{"formula": "Cd3Zn3C2Te2", "sg": "Cmm2", "xc": "PBE", "cell volume V [Å³]": 416.1, "number of formula units Z": 2}
{"formula": "CGeSi₆", "sg": "R3", "xc": "r2SCAN", "conventional cell volume (hexagonal axes) [Å³]": 385.8, "number of atoms in the cell": 24, "volume per atom [Å³]": 16.08}
{"formula": "In₅LaRh₆", "sg": "Cmmm", "xc": "MACE-MPA-0 (machine-learned potential)", "unit cell volume [Å³]": 430.1, "number of atoms in the cell": 24}
{"formula": "BiSn₂Sr", "sg": "R3̄m", "xc": "r²SCAN+rVV10", "volume of the conventional unit cell (hexagonal axes) [Å³]": 800.2, "number of formula units Z": 6}
{"formula": "Ag₂GaInSe₄", "sg": "I4̄", "xc": "SOGGA", "unit cell volume (16 atoms) [Å³]": 417.1}
{"formula": "ClLaTe", "sg": "P4/nmm", "xc": "r²SCAN+rVV10", "unit-cell volume [Å³]": 170.2, "number of formula units Z": 2}
{"formula": "N₃VW", "sg": "P2₁/c", "xc": "r2SCAN", "conventional cell volume (Z = 8) [Å³]": 391.6}
{"formula": "MnTaTi₂", "sg": "P4/mmm", "xc": "PBEsol", "volume of the conventional unit cell [Å³]": 59.59, "number of atoms in the cell": 4}
{"formula": "ordered Sc₀.₆₂₅Al₀.₃₇₅N", "sg": "P3m1", "xc": "PBEsol", "cell volume [Å³]": 191.7, "number of atoms in the cell": 16, "volume per atom [Å³]": 11.98}
{"formula": "BaO₆Pb₂Sr", "sg": "P4/mmm", "xc": "r2SCAN", "cell volume V (10 atoms) [Å³]": 154.7}
{"formula": "Ag₂Au₃In₂", "sg": "P1̄", "xc": "PET-MAD-S 1.6 (machine-learned potential)", "volume of the conventional unit cell (7 atoms) [Å³]": 131.5}
{"formula": "Ag₁₅Be₈CuGe₈O₃₂", "sg": "I4̄", "xc": "HSE06", "cell volume (Z = 2) [Å³]": 1507}
{"formula": "AgAuBi₂Se₄", "sg": "C2/c", "xc": "r²SCAN+rVV10", "unit-cell volume (Z = 4) [Å³]": 824.3}
{"formula": "Ag₂InNi₃", "sg": "R3̄m", "xc": "PET-OMat-S (machine-learned potential)", "unit cell volume (hexagonal axes) [Å³]": 270.4, "number of formula units Z": 3, "volume per atom [Å³]": 15.02}
{"formula": "rock-salt HNa", "xc": "PBE", "unit cell volume [Å³]": 113.1, "number of formula units Z": 4}
{"formula": "Bi₂CaIn₂", "sg": "P6₃/mmc", "xc": "r²SCAN+rVV10", "cell volume (10 atoms) [Å³]": 337.4}